NpInBa$_2$O$_6$ (Fm$\bar{3}$m) | r²SCAN | magnitude of the spin contribution to the neptunium magnetic moment in the presence of SOC: 1.67 μB
PbPuH$_2$F$_8$ (C2/m) | r²SCAN | magnitude of the spin contribution to the plutonium magnetic moment in the presence of SOC: 3.35 μB | spin contribution to the total magnetic moment with SOC: 3.85 μB per formula unit